Simulation summary

NaLiBe2N2 in Aea2; r2SCAN+rVV10; volume of the conventional unit cell 255.8 Å³; number of atoms in the cell 24; volume per atom 10.66 Å³
KF in Fm-3m; SCAN; volume of the conventional unit cell 147.6 Å³; number of atoms in the cell 8
LiMg<sub>5</sub>Nb<sub>5</sub>O<sub>17</sub>(SO<sub>4</sub>) in No. 1; r2SCANh; volume of the conventional unit cell 417.1 Å³; number of atoms in the cell 33
Na<sub>2</sub>Li<sub>2</sub>RhO<sub>4</sub> in No. 12; PBEsol; volume of the conventional unit cell 197.9 Å³; number of atoms in the cell 18; volume per atom 10.99 Å³